With r2SCAN+rVV10, we obtain for K3RbCs2H6 in C2/m a density of states effective mass for electrons of 1.1 m0, an effective density of states at the conduction band edge at room temperature of 2.8e+19 per cm³, an energy separation to the next conduction band of 0.29 eV, a m_h of 1.1 m0, a m*_DOS,h of 1.3 m0 and an effective density of states in the valence band at room temperature of 3.9e+19 per cm³.

With DFT (r2SCAN), we obtain for Pb3Se2O6Cl2 in C2/c a density of states effective mass for electrons of 0.47 m0, an effective density of states at the conduction band edge at room temperature of 8e+18 per cm³, an energy separation to the next conduction band of 0.50 eV, a m_h of 1.1 m0, a m*_DOS,h of 1.3 m0 and an effective density of states in the valence band at room temperature of 3.7e+19 per cm³.